the study of adsorption in HSE06 (starting from r2SCAN's structures) gives the (10-12) surface of Ti3N2H (P-3m1) an adsorption energy of OH by HSE06 of -1.85 eV, an adsorption energy of Cl by HSE06 of -2.40 eV and an adsorption energy of Cl less that of OH by HSE06 of -0.556 eV.